First-principles data

Calculations on ε-Ni3N (0001) grown on cubic C (111) with r2SCAN+rVV10 yield a shortest interatomic distance across the interface of 1.94 Å. Calculations on O on C's site next to P on C's site in C [Fd-3m] with r2SCAN yield an E_b for (O_{C}-P_{C})^{2+} from O_{C}^{1+} + P_{C}^{1+} (isolated defects minus complex) of -0.27 eV, an E_b for (O_{C}-P_{C})^{1+} from O_{C}^{0} + P_{C}^{1+} (isolated defects minus complex) of 0.95 eV, an E_b for (O_{C}-P_{C})^{0} from O_{C}^{1-} + P_{C}^{1+} (isolated defects minus complex) of 2.98 eV and an E_b for (O_{C}-P_{C})^{1-} from O_{C}^{1-} + P_{C}^{0} (isolated defects minus complex) of 4.90 eV. Calculations on monoclinic Ta2O5 (100) with a hexagonal WS2 (0001) overlayer with r2SCAN+rVV10 with HSE06 band edges yield a VBO (WS2 relative to Ta2O5) of 3.15 eV and a CBO (WS2 relative to Ta2O5) of -0.0331 eV. With HSE06, we obtain for Rb3KRu2O8 [P-3m1] a computed direct band gap of 2.68 eV.